Simulation summary

compound, space group, system, functional, remark, surface energy [J/m2]
Ni₁₂Ge₃Te₂, No. 107, "(001)-oriented surface, non-spin-polarized", r2SCAN+rVV10, -, 0.50
NiAl₂, No. 139, "(100)-oriented surface, non-spin-polarized", DFT-r2SCAN, -, 1.68
ThB12, Fm-3m, (211) surface, DFT-r2SCAN, -, 2.74
ZnInSn, No. 216, "(110)-oriented surface, 9.3 Å slab", HISS, doubtful: it includes the strain energy of another functional's geometry, 0.50
Ir5Rh4, I4/mmm, "(001) surface, 3.8 Å film", MACE-MPA-0 (machine-learned potential), -, 2.47
Nb6MoCr, I4/mmm, "(100) surface, 4.5 Å film", optPBE-vdW, doubtful: it includes the strain energy of another functional's geometry, 2.36
D019 WCo3, P63/mmc, (10-10) surface, DFT-r2SCAN, -, 2.71
ScAl7O12, R3, (10-14) surface, DFT-r2SCAN, -, 1.77
ilmenite-type manganese metagermanate, -, (0001)-oriented surface, DFT-r2SCAN, -, 0.79
Y₃GeTe₂, No. 12, "(010)-oriented surface, 12.7 Å slab", PET-OMat-S (machine-learned potential), -, 1.20
Y₄GaS₃, No. 166, (011̄8)-oriented surface, DFT-PBEsol, -, 0.79
Nb₃N, No. 62, "(100)-oriented surface, 13.7 Å slab", BEEF-vdW, doubtful: it includes the strain energy of another functional's geometry, 2.38
Bi2Te3-type In2Te3, R-3m, "(10-14) surface, ending in Te over In, Te, Te and In", r2SCAN+rVV10, -, 0.54
YIrGa, No. 62, "(001)-oriented surface, 3.8 Å slab", DFT-r2SCAN, -, 1.32
CoTi₃S₆, No. 148, (112̄3)-oriented surface, DFT-r2SCAN, -, 0.53
ordered In₀.₇₅Al₀.₂₅Sb, No. 215, (111)-oriented surface, r2SCAN+rVV10, -, 0.49